Computed values

Compound	Space group	Functional	Unscreened plasma frequency [eV]	v<sub>F</sub>,rms [×10⁵ m/s]	Product of electrical resistivity ρ and carrier mean free path λ [×10⁻¹⁶ Ω m²]	Minimum unscreened plasma frequency [eV]	ħω_p (max) [eV]	ρλ product along the best axis [×10⁻¹⁶ Ω m²]
Ce2Sb	I4/mmm	r2SCAN+rVV10	2.39	2.35	24.2	1.19	2.80	18.3
Ba<sub>2</sub>Mg<sub>5</sub>Zn<sub>4</sub>	C2/m	DFT (r2SCAN)	3.16	4.34	23.7	2.68	3.56	20.4
SrCoZnGe<sub>2</sub>	I-4m2	DFT (r2SCAN)	1.91	3.17	44.6	1.76	2.18	34.4
ZrNiBN	P4/nmm	DFT (r2SCAN)	4.03	4.18	13.8	3.87	4.33	11.1
TiV<sub>2</sub>Pd<sub>8</sub>	C2/m	DFT (r2SCAN)	1.94	1.69	24.1	1.80	2.09	20.9
Ca<sub>3</sub>MgAl<sub>8</sub>	R3m	DFT (r2SCAN)	5.88	8.10	11.8	5.63	6.00	11.3
La3PdGa3	C2/m	DFT (r2SCAN)	1.99	2.42	33.8	1.42	2.50	22.8
Sc<sub>6</sub>AsSe<sub>3</sub>S<sub>2</sub>	C2/m	DFT (r2SCAN)	3.41	4.25	19.6	2.60	3.83	16.2